Crystal & Space group & Method & Result \\
\hline
TcBi3SrLi2O13 & P-3 & vdW-DF-cx & unit cell volume 600.0 Å³; number of atoms in the cell 40 \\
HfGaAl & P4/nmm & DFT-PBEsol & unit cell volume 102.8 Å³; number of formula units Z 2; volume per atom 17.13 Å³ \\
CoRhSb2 & Pmma & DFT-r2SCAN & cell volume V 144.8 Å³; number of atoms in the cell 8 \\
ZnLa12Si5 & Immm & DFT-r2SCAN & unit-cell volume (36 atoms) 1085 Å³ \\
CdI & P-3m1 & r²SCAN+rVV10 & conventional cell volume 148.2 Å³; number of formula units Z 2 \\
Ga3B2As4Sb & R3m & PET-OMat-S+D3(BJ) (machine-learned potential) & unit cell volume (hexagonal axes) 600.0 Å³; number of formula units Z 3; volume per atom 20.00 Å³ \\
CsTl4Cl5 & P4/m & DFT-PBE & unit-cell volume 316.3 Å³; number of atoms in the cell 10; volume per atom 31.63 Å³ \\
InCoPd2 & P4/mmm & r²SCAN+rVV10 & conventional cell volume 60.95 Å³; number of formula units Z 1; volume per atom 15.24 Å³ \\